Computed values

MnSiO4 [Cmmm] | r2SCAN+U | unit cell volume (12 atoms): 102.1 Å³
MoRh [P4/mmm, No. 123] | optB88-vdW | unit cell volume (2 atoms): 29.46 Å³
Ge9Si [I-4m2, No. 119] | DFT (PBE) | unit cell volume: 474.6 Å³ | number of formula units Z: 2
Au6In2Sn [C2/m, No. 12] | DFT-LDA | unit cell volume: 334.7 Å³ | number of formula units Z: 2